DFT results

| crystal | space group | method | remark | E − E(Cmcm) [meV/atom] |
|---|---|---|---|---|
| wolframite-type MgMoO₄ | P2/c | MS1 | doubtful: it includes the strain energy of another functional's geometry | 19.92 |